{"formula": "tetragonal KLuTe₄", "sg": "No. 125", "xc": "PET-OMat-S (machine-learned potential)", "cell volume per atom [A^3/atom]": 34}
{"formula": "rhombohedral Rb₃K₄NaCl₈", "sg": "No. 166", "xc": "r²SCAN+rVV10", "cell volume per atom [A^3/atom]": 31}
{"formula": "tetragonal Ba₂PtBiN", "sg": "No. 123", "xc": "r²SCAN+rVV10", "cell volume per atom [A^3/atom]": 28}
{"formula": "monoclinic Li₄Cr₃Ti₅O₁₆", "sg": "No. 8", "xc": "r²SCAN+U", "cell volume per atom [A^3/atom]": 10}